r²SCAN0 run on DyFeO3 (space group Pnma) finished: volume of the unit cell (Z = 4) = 221.0 Å³
PET-OMAD-S+D3(BJ) (machine-learned potential) run on trilithium phosphide (space group No. 191) finished: volume of the unit cell (Z = 1) = 73.16 Å³
HSE06+D3 run on V2CdBr6 (space group No. 12) (remark: not the ground state) finished: volume of the unit cell (18 atoms) = 500.4 Å³
DFT-PBE run on Pr2TiAlO6 (space group No. 148) finished: volume of the unit cell (hexagonal axes, 30 atoms) = 345.5 Å³, volume per atom = 11.52 Å³